Calculated properties

Task: estimate the HSE06 result for a La substitutional on Hf paired with the F interstitial in m-hafnium(IV) oxide (remark: F_i can rearrange into a lower defect).
Answer: complex binding energy (positive if bound) for ($\mathrm{La_{Hf}}$-$\mathrm{F_{i}}$) (q = -2) from $\mathrm{La_{Hf}}$ (q = -1) + $\mathrm{F_{i}}$ (q = -1) 0.54 eV

Q: What does HSE06 give for a B substitutional on C paired with interstitial C in 4H-carborundum (remark: B_C–C_i(+1) has rearranged away from the named sites)?
A: The complex binding energy (positive if bound) for Fermi level in the middle of the gap is 2.94 eV.

Q: What does HSE06 give for La on Zr's site next to Y on Zr's site in monoclinic ZrO2 (space group P21/c) (remark: the host may rearrange around La_Zr–Y_Zr(+1); the host may rearrange around La_Zr(+1))?
A: The complex binding energy (positive if bound) for ($\mathrm{La_{Zr}}$-$\mathrm{Y_{Zr}}$) (q = +1) from $\mathrm{La_{Zr}}$ (q = +1) + $\mathrm{Y_{Zr}}$ (q = 0) is 0.93 eV.

Q: What does HSE06 give for an Al substitutional on Ga paired with a S substitutional on N in wurtzite gallium mononitride (space group P6$_{3}$mc, #186)?
A: The complex binding energy (positive if bound) for Fermi level at the valence band maximum is -0.07 eV, the complex binding energy (positive if bound) for Fermi level in the middle of the gap is -0.07 eV, the complex binding energy (positive if bound) for Fermi level at the conduction band minimum is -0.07 eV and the complex binding energy (positive if bound) for neutral defects is -0.07 eV.